Computed values

Task: estimate the r2SCAN + spin-orbit coupling result for C12H10Br4Hg2N4 [P-1, triclinic] (remark: The holes are so heavy that they may hop rather than move in bands, which the calculation assumes).
Answer: thermoelectric power of the undoped crystal at 900 K with density-of-states scattering -215 uV/K

Q: What does DFT-PBEsol give for Ag2O6SiTe [R3, rhombohedral]?
A: The lowest optical-branch frequency at the BZ center (negative for an imaginary mode) is 76.82 cm-1.

Q: What does DD-RSH-CAM give for a P-on-Al antisite in ordered AlAs0.5P0.5 [P-4m2, tetragonal]?
A: The transition level ε(1+/2+) measured from the VBM is 1.15 eV, the transition level ε(1+/2+) measured down from the CBM is 0.97 eV, the transition level ε(0/1+) measured from the VBM is 1.53 eV and the transition level ε(0/1+) measured down from the CBM is 0.59 eV.

Q: What does DFT (r2SCAN) give for full-Heusler MgPd2Sb?
A: The superconducting pairing gap is 0.41 meV, the relative width of the superconducting gap distribution is 73 %, the London length λ_L is 45 nm, the coherence length ξ is 240 nm, the γ (with electron-phonon mass enhancement) is 5.1 mJ/(K² mol of formula units) and the total density of states at E_F (spin up + spin down) is 0.30 per eV per atom.

Task: estimate the r2SCAN + spin-orbit coupling result for Ca2Al2Se5 (calcium aluminum selenide) [P-3m1, trigonal].
Answer: SOC-induced valence-band spin splitting 0.00 meV, valence-band spin-splitting strength α_v 0.00 eV Å, conduction-band spin splitting 0.00 meV and k-linear conduction-band spin-splitting coefficient 0.00 eV Å

Task: estimate the DFT (r2SCAN) result for intermetallic CaPd5 [P6/mmm, hexagonal].
Answer: clean-limit λ_L (r2SCAN, SOC-corrected where applicable) 47 nm, clean-limit coherence length (r2SCAN, with any SOC correction) 1228 nm, λ × mean-squared phonon energy 73.6 meV² and r2SCAN logarithmically averaged phonon energy ħω_log, with the spin-orbit coupling correction if any 10.3 meV

Q: What does r2SCAN+rVV10 give for C12H8ClNO5S [P-1, triclinic]?
A: The N 2p PDOS per atom integrated over occupied states is 1.8, the VBM-referenced center of mass of the occupied N 2p partial DOS is -7.71 eV, the S 3p PDOS per atom integrated over occupied states is 1.5, the VBM-referenced center of mass of the occupied S 3p partial DOS is -7.47 eV, the Cl 3p PDOS per atom integrated over occupied states is 5.1 and the VBM-referenced center of mass of the occupied Cl 3p partial DOS is -2.71 eV.

Task: estimate the DFT (r2SCAN) result for La2Rh3GeSi4 [P-4m2].
Answer: σ_abs/V for a small spherical nanoparticle in water at λ = 400–700 nm 17 μm²/μm³ and σ_abs/V for a small spherical nanoparticle in water at λ = 700–1350 nm 5.8 μm²/μm³

Q: What does DFT (r2SCAN) give for intermetallic HfMoSn4 [I4/mcm, tetragonal] (remark: metallic, and in good metals electrons carry most of the heat)?
A: The bulk/shear modulus ratio is 1.63, the longitudinal wave velocity is 4.58 km s⁻¹, the transverse wave speed c_T is 2.66 km s⁻¹, the average speed of sound is 2.95 km s⁻¹, the characteristic Debye temperature Θ is 310 K and the amorphous limit of the lattice thermal conductivity is 0.69 W m-1 K-1.

Q: What does r2SCAN+U give for BaMgMoF7 (barium magnesium molybdenum fluoride) [P21/c, monoclinic]?
A: The net magnetic moment μ is 0.00 μB per atom.

Q: What does hybrid DFT (HSE06) give for CrAuTe4 (chromium gold telluride) [P2/m, monoclinic] (remark: doubtful: it includes the strain energy of another functional's geometry)?
A: The ΔH_f is -0.25 eV atom⁻¹.

Task: estimate the r2SCAN with HSE06 band edges result for a film of TiB2 on 4H-SiC(000-1) (remark: this method failed its lab check).
Answer: n-type barrier height 0.45 eV and p-type barrier height 2.68 eV

Q: What does DFT (r2SCAN) give for intermetallic Au4Ga2Bi3 [C2/m, monoclinic]?
A: The EFG tensor eigenvalue V_zz for Ga is -2.71 ×10²¹ V/m², the (V_xx − V_yy)/V_zz at the Ga site is 0.12, the modulus of the gallium nuclear quadrupole coupling e²Qq/h is 11.2 MHz and the Ga NQR frequency ν_NQR (highest line) is 5.62 MHz.

Task: estimate the r2SCAN+rVV10 result for sodium permanganate [P21/c, monoclinic].
Answer: V/N 13.4 Å^3/atom

Task: estimate the r2SCAN+U result for La2NiFeO6 [C2/m].
Answer: theoretical VBM–CBM gap 0.00 eV

Q: What does DFT (r2SCAN) give for CoRhTe6 (cobalt rhodium telluride) [R-3, rhombohedral]?
A: The EFG tensor eigenvalue V_zz for Te is 20.1 ×10²¹ V/m² and the (V_xx − V_yy)/V_zz at the Te site is 0.87.